DFT results

[r2SCAN] AgAs2PdSr (P4/nmm, tetragonal): E_hull = 5 meV atom⁻¹, cohesive energy = 3.62 eV per atom, N(E_F) = 0.28 per eV per atom, bare Sommerfeld coefficient = 3.30 mJ/(mol K²), ρ_calc = 7.13 g/cm³
[r2SCAN] In2MgPt3 (P2/m, monoclinic): E_hull = 72 meV atom⁻¹, cohesive energy = 4.57 eV per atom, N(E_F) = 0.27 per eV per atom, bare Sommerfeld coefficient = 3.84 mJ/(mol K²), ρ_calc = 13.66 g/cm³, E_form (SOC) = -0.608 eV per atom
[r2SCAN+rVV10] Ba2RhSn (R3m, rhombohedral): E_hull = 111 meV atom⁻¹, cohesive energy = 3.94 eV per atom, N(E_F) = 0.92 per eV per atom, bare Sommerfeld coefficient = 8.68 mJ/(mol K²), ρ_calc = 5.06 g/cm³, E_form (SOC) = -0.504 eV per atom
[PBEsol+DMFT] AsPbTi2Zr2 (I4mm, tetragonal), cell parameters taken from Zr2Ti2PbSb: linear specific heat coefficient γ = 16.590 mJ/(mol K²)
[PET-OMAD-S (machine-learned potential)] MoRuTi2 (Fm-3m, cubic): min. optical phonon freq. at Γ (imag. as negative) = 182.2 cm-1, mean coefficient of linear thermal expansion at T = 300 K = 7.801 10⁻⁶/K, heat-capacity-weighted average of the mode Grüneisen parameters at 300 K = 1.666, Cp (300 K) = 93.44 J/(mol K), 298.15 K entropy = 114.88 J/(mol K)
[PBEsol+DMFT] AgAuS8V4 (Cm, monoclinic), under 4.5 GPa: linear specific heat coefficient γ = 29.99 mJ/(mol K²)
[r2SCAN] Fe2IrNi8 (C2/m, monoclinic): E_hull = 35 meV atom⁻¹, cohesive energy = 4.94 eV per atom, N(E_F) = 0.85 per eV per atom, bare Sommerfeld coefficient = 22.1 mJ/(mol K²), ρ_calc = 10.44 g/cm³, E_form (SOC) = -0.064 eV per atom
[r2SCAN+rVV10] IrS3Sn (P21/m, monoclinic): E_hull = 120 meV atom⁻¹, cohesive energy = 4.49 eV per atom, N(E_F) = 0.29 per eV per atom, bare Sommerfeld coefficient = 3.45 mJ/(mol K²), ρ_calc = 6.71 g/cm³, E_form (SOC) = -0.430 eV per atom